{"formula": "monolayer PtS2 on Ta2Se", "xc": "r2SCAN+rVV10 with HSE06 band edges", "remark": "this method failed a lab check: a barrier's change between two contacts, against spectra", "n-type barrier height [eV]": 0.449, "p-type barrier height [eV]": 2.20}
{"formula": "I4/mmm ZrH2(101) on Pmn21 Cu3AsS4(110)", "xc": "r2SCAN+rVV10 with HSE06 band edges", "remark": "this method failed a lab check: a barrier's change between two metals on one substrate", "n-type barrier height [eV]": 0.40, "p-type barrier height [eV]": 0.57}
{"formula": "YbPd(111) deposited on hexagonal BN(0001)", "xc": "r2SCAN+rVV10 with HSE06 band edges", "remark": "this method failed a lab check: a barrier's change between two metals on one substrate", "n-type barrier height [eV]": 1.70, "p-type barrier height [eV]": 3.81}
{"formula": "P213 RhSi(111) on R-3m NiBr2(0001)", "xc": "r2SCAN+rVV10 with HSE06 band edges", "remark": "this method failed a lab check: a barrier's change between two metals on one substrate", "n-type barrier height [eV]": 1.08, "p-type barrier height [eV]": 2.20}
{"formula": "I4/m Nb5Se4(100) on Imma Ca3GeO(121)", "xc": "r2SCAN+rVV10 with HSE06 band edges", "remark": "this method failed a lab check: a barrier's change between two metals on one substrate", "n-type barrier height [eV]": 0.96, "p-type barrier height [eV]": -0.35}
{"formula": "I41/amd YSi2(001) on P63/mmc MoS2(0001)", "xc": "r2SCAN+rVV10 with HSE06 band edges", "remark": "this method failed a lab check: a barrier's change between two metals on one substrate", "n-type barrier height [eV]": 0.39, "p-type barrier height [eV]": 1.05}
{"formula": "Ru(0001)/fluorite-structured CaF2(111) interface", "xc": "r2SCAN+rVV10 with HSE06 band edges", "n-type barrier height [eV]": 3.52}
{"formula": "P63/mmc Ti2AlN(0001) on Cm B4C(010)", "xc": "r2SCAN+rVV10 with HSE06 band edges", "remark": "this method failed a lab check: a barrier's change between two metals on one substrate", "n-type barrier height [eV]": 2.31, "p-type barrier height [eV]": 1.48}
{"formula": "PdCoO2/InGaP2(110)", "xc": "r2SCAN with HSE06 band edges", "remark": "this method failed a lab check: a barrier's change between two contacts on one III–V crystal; this method failed a lab check: a barrier's change between two nitrides or other such compounds on Si or Ge", "n-type barrier height [eV]": 0.80, "p-type barrier height [eV]": 0.94}
{"formula": "W(110)/wolframite-structured InTaO4(−111) interface", "xc": "r2SCAN+rVV10 with HSE06 band edges", "n-type barrier height [eV]": 1.92}
{"formula": "V3Sb(111) deposited on RbTmS2(0001)", "xc": "r2SCAN+rVV10 with HSE06 band edges", "remark": "this method failed a lab check: a barrier's change between two metals on one substrate; 4f levels left out", "n-type barrier height [eV]": 2.87, "p-type barrier height [eV]": 0.31}